Calculated properties

Calculations on Na2ZrF6 [P-31m] with DFT (r2SCAN) yield a net magnetisation per formula unit of 0.00 μB.
Calculations on Ba2VS2Se2 [I4/mmm] with hybrid DFT (HSE06) (remark: another spin order may be lower) yield a net magnetisation per formula unit of 1.00 μB.
Calculations on HfHg [P4/nmm] with DFT (r2SCAN) yield a net magnetisation per formula unit of 0.00 μB.
With hybrid DFT (HSE06), we obtain for Ni5Mn2Sb [I4/mmm] (remark: doubtful: the run may have ended in a false, metastable or unconverged electronic or spin state; another spin order may be lower) a net magnetisation per formula unit of 0.72 μB.
With DFT (r2SCAN), we obtain for TiVRe10N6 [P-6m2] a net magnetisation per formula unit of 0.00 μB.
Calculations on LiFeO3 [Pnna] with r2SCAN+rVV10 (remark: not the ground state) yield a net magnetisation per formula unit of 3.0 μB.
Calculations on LiIn5Se4S4 [F-43m] with r2SCAN+rVV10 yield a net magnetisation per formula unit of 0.00 μB.
With r2SCAN+rVV10, we obtain for BaIr4Al5 [P4/nmm] (remark: the magnetic order is undecided) a net magnetisation per formula unit of 0.4 μB.